Computed values

GaTa2C MAX phase (P63/mmc, No. 194) by r2SCAN meta-GGA → mean linear thermal expansion at 300 K 6.7 ppm/K, mean linear thermal expansion from 300 to 1000 K 7.5 ppm/K, fully quasi harmonic thermal expansion at 300 K 7.0 ppm/K, electrons part of thermal expansion 0.1 ppm/K, mean Gruneisen parameter at 300 K 1.68, thermal pressure at 300 K 4.1 MPa/K
α-aluminum by r2SCAN meta-GGA → mean linear thermal expansion at 300 K 17.0 ppm/K, mean linear thermal expansion from 300 to 1000 K 18.5 ppm/K, fully quasi harmonic thermal expansion at 300 K 18.6 ppm/K, electrons part of thermal expansion 0.2 ppm/K, mean Gruneisen parameter at 300 K 1.94, thermal pressure at 300 K 4.6 MPa/K; vs experiment: linear thermal expansion coefficient 23.5 10⁻⁶/K (typical building material), Grüneisen parameter 2.19
W2N (ditungsten nitride) (P63/mmc, No. 194) by r2SCAN meta-GGA → mean linear thermal expansion at 300 K 4.7 ppm/K, mean linear thermal expansion from 300 to 1000 K 5.4 ppm/K, fully quasi harmonic thermal expansion at 300 K 4.8 ppm/K, mean Gruneisen parameter at 300 K 1.80, thermal pressure at 300 K 5.2 MPa/K, zero point swelling 0.35 % of volume
RuCo3 (P-6m2, No. 187) by r2SCAN meta-GGA → mean linear thermal expansion at 300 K 13.9 ppm/K, fully quasi harmonic thermal expansion at 300 K 15.4 ppm/K, electrons part of thermal expansion 0.2 ppm/K, mean Gruneisen parameter at 300 K 2.85, thermal pressure at 300 K 9.7 MPa/K, zero point swelling 0.56 % of volume
CuSrAs (P63/mmc, No. 194) by r2SCAN meta-GGA → mean linear thermal expansion at 300 K 14.6 ppm/K, mean linear thermal expansion from 300 to 1000 K 15.0 ppm/K, fully quasi harmonic thermal expansion at 300 K 15.7 ppm/K, mean Gruneisen parameter at 300 K 1.50, thermal pressure at 300 K 2.7 MPa/K, zero point swelling 0.45 % of volume
Gd2Ru2O7 (gadolinium ruthenate) (Fd-3m, No. 227) by r2SCAN meta-GGA → mean linear thermal expansion at 300 K 7.6 ppm/K, mean linear thermal expansion from 300 to 1000 K 8.8 ppm/K, fully quasi harmonic thermal expansion at 300 K 7.9 ppm/K, mean Gruneisen parameter at 300 K 1.70, thermal pressure at 300 K 4.6 MPa/K, zero point swelling 0.64 % of volume
NiNbB2 (Pnma, No. 62) by r2SCAN meta-GGA → mean linear thermal expansion at 300 K 6.5 ppm/K, mean linear thermal expansion from 300 to 1000 K 8.0 ppm/K, fully quasi harmonic thermal expansion at 300 K 6.7 ppm/K, electrons part of thermal expansion 0.1 ppm/K, mean Gruneisen parameter at 300 K 1.71, thermal pressure at 300 K 5.4 MPa/K
inverse spinel zinc orthostannate (Imma, No. 74) by r2SCAN meta-GGA → mean linear thermal expansion at 300 K 7.3 ppm/K, mean linear thermal expansion from 300 to 1000 K 8.7 ppm/K, fully quasi harmonic thermal expansion at 300 K 7.5 ppm/K, mean Gruneisen parameter at 300 K 1.23, thermal pressure at 300 K 3.4 MPa/K, zero point swelling 0.72 % of volume